Computed values

ordered Rb0.5K0.5AuS (Amm2) by r2SCAN+rVV10 => energy above the hull (EAH) 4 meV atom⁻¹, E_coh per atom 3.43 eV/atom, calculated density 5.84 g cm⁻³, DFT+SOC formation energy -0.831 eV/atom
Co2 Cu1 Ni1 (P4mm) by DFT (r2SCAN) => electronic DOS at the Fermi energy 0.54 per eV per atom
amorphous HfSiO4, interstitial Cl, mean over sites, Fermi level at the valence band's top, against Cl2 molecules by DFT (r2SCAN) (remark: the same calculation in HSE06 failed its lab check; a learned potential made the glass) => formation energy of the +1 charge state -0.20 eV, formation energy of the 0 charge state 0.67 eV, formation energy of the -1 charge state 1.17 eV
O6 Pd1 Rh1 Sr2 (C2/m) by r2SCAN with spin–orbit coupling => magnetocrystalline anisotropy constant 1.19 MJ/m³, anisotropy energy E_ani 0.91 meV per magnetic atom
Nb4InC2Bi (P-6m2) by DFT (r2SCAN) => Bader volume averaged over Nb sites 14.2 Å³, Bader volume averaged over In sites 24.3 Å³, Bader volume averaged over C sites 11.9 Å³, Bader volume averaged over Bi sites 25.6 Å³
O5 Ti1 V2 (Cmcm) by DFT-PBEsol => density of states N(E) averaged over approximately E_F ± 0.4 eV 0.676 states/eV per atom, electron spin polarization in an energy window around E_F 91.45 %, largest on-site spin moment 1.440 Bohr magnetons
Ag1 Al2 Li1 Se8 Sn2 (Imm2) by hybrid DFT (HSE06) => threshold energy for strong absorption (10 per micrometer) 2.805 eV, optical reflectance for 589 nm light 24.20 %, RI at 589 nm 2.881, extinction coefficient at 589 nm 0.376, RI at 193 nm 2.292, extinction coefficient at 193 nm 2.392
Cr1 Ni1 Ti2 (P4/mmm) by DFT (r2SCAN) => Curie temperature T_C 557 K, magnetic transition temperature from mean-field theory (MFT) 806 K, T_CW 806 K, spin-wave bandwidth 450 meV
In3AlS6 (Cm), at 2 GPa by r2SCAN+D3(BJ) => cell volume per atom 21 Å3/atom
Co2 Fe8 Ge1 (C2/m) by DFT (r2SCAN) => average QTAIM charge of Fe 0.09 e, average QTAIM charge of Co -0.17 e, average QTAIM charge of Ge -0.41 e
alpha-WC by r2SCAN+rVV10 => compression modulus 411 GPa [measured: bulk modulus 384 GPa (WC-type (Bh), given as compressive modulus)]
Hf11 N16 Nb5 (I4mm) by DFT (r2SCAN) => ΔE_f -1.7 eV/atom
Ca2 Co1 (I4/mmm) by DFT (r2SCAN) => largest on-site spin moment (sphere-integrated) 1.63 Bohr magnetons
Ir1 La2 Mn1 N4 (P21/m) by DFT (r2SCAN) => calculated density 8.04 g cm⁻³, energy above the convex hull of competing phases 169 meV atom⁻¹, E_coh per atom 5.52 eV/atom, density of states at the Fermi level 0.24 per eV per atom
Ge1 Pt1 S2 Se1 (C2/m), neutral Ge on the Se site, 30-atom cell, from the pure elements by r2SCAN+rVV10 => formation energy E_f 1.7 eV
As2 Ni2 Y1 (P4/nmm) by DFT (r2SCAN) => CIELAB lightness 76, CIE 1976 a* coordinate -3, b* value 1, C* 3
Ac6 Ir1 O12 (R-3) by DFT (r2SCAN) => calculated density 8.66 g cm⁻³, energy above the convex hull of competing phases 9 meV atom⁻¹, E_coh per atom 6.34 eV/atom
Cs1 I1 K2 O1 (P4/mmm) by TASK => theoretical minimum direct band gap 2.696 eV
Ce2 Ru2 Sn1 (Cmmm) by DFT (r2SCAN) => imaginary dielectric function ε_2 (interband only) at 0.5 eV 56, imaginary dielectric function ε_2 (interband only) at 0.75 eV 34, imaginary dielectric function ε_2 (interband only) at 1 eV 34, imaginary dielectric function ε_2 (interband only) at 1.25 eV 34, imaginary dielectric function ε_2 (interband only) at 1.5 eV 37, imaginary dielectric function ε_2 (interband only) at 2 eV 32
AgCuZnSiSe4 (I-4) by hybrid DFT (HSE06) => cell volume per atom 23 Å3/atom
ordered Cd0.6Hg0.4Se (R3m) by hybrid DFT (HSE06) => cell volume per atom 29 Å3/atom
OsB2 (P63/mmc) by DFT (r2SCAN) => highest phonon energy ħω_max 93 meV
As2 Mg2 Zn1 (Ibam) by DFT (r2SCAN) => m_e* (DOS) 0.36 m0, conduction-band effective DOS at 300 K 5.5e+18 cm^-3, energy separation to the next conduction band 0.83 eV, effective mass of holes 0.32 m0, effective hole mass for density of states calculations 1.5 m0, VB effective density of states at 300 K 4.8e+19 cm^-3
Pb2MgSeTe2 (I4/mmm) by PET-OMat-S (machine-learned potential) (remark: without LO-TO splitting) => highest Γ-point phonon frequency 258 cm-1
Ca3 Ga1 Mg1 (Cmcm) by DFT (r2SCAN) => absorption cross section per particle volume (C_abs/V) for a small sphere immersed in water, 400 to 700 nm 33 μm²/μm³, absorption cross section per particle volume (C_abs/V) for a small sphere immersed in water, 700 to 1350 nm 5.5 μm²/μm³
Te2 Zr3 (I4/mmm) by optPBE-vdW => cell volume per atom 27 Å3/atom
Bi1 S3 Sc1 (R3c), p-type conduction by r2SCAN with spin–orbit coupling (remark: The undoped crystal's own electrons and holes change the coefficient by 10 μV/K or more up to 10¹⁸ per cm³ at 900 K, and the second set's often at heavier doping and lower temperature too. Those values hang on the gap, and on giving electrons and holes the same relaxation time. r2SCAN usually makes a gap too narrow. HSE06 gives these bands a gap of 1.61 eV) => thermopower at 300 K for a doping level of 1e+18 cm⁻³ 607 uV/K, thermopower at 300 K for a doping level of 1e+19 cm⁻³ 410 uV/K, thermopower at 300 K for a doping level of 1e+20 cm⁻³ 216 uV/K, thermopower at 300 K for a doping level of 1e+21 cm⁻³ 53 uV/K
Cl2 Nb1 Se2 (P-1) by r2SCAN+rVV10 => effective hole mass for density of states calculations 4.7 m0, VB effective density of states at 300 K 2.5e+20 cm^-3, splitting of the top two valence bands 0.80 eV
Be1 Te2 Zn1 (I-42d) by diffusion Monte Carlo on cohesion (with LDA's fixed nodes) => E_coh (DMC) 2.87 eV/atom
Ca2Ge3O8 (C2/m), interstitial H by DD-RSH-CAM => ε(+/-) − E_v 5.61 eV, E_c − ε(+/-) 1.25 eV
Y2Cu3Al5 (Ibam) by DFT (r2SCAN) => free-carrier plasma energy without interband screening 4.31 eV, minimum principal-axis bare plasma energy ħω_p,min 4.08 eV, lowest volume plasmon energy E_p 14.27 eV, solar absorptance of an opaque sample 40 %, visible transmittance T_vis at a film thickness of 10 nm 29 %, hyperbolic window width 0.00 eV
ordered In0.5Ga1.5O3 (Cm) by DFT (r2SCAN) => splitting of the top two valence bands 0.22 eV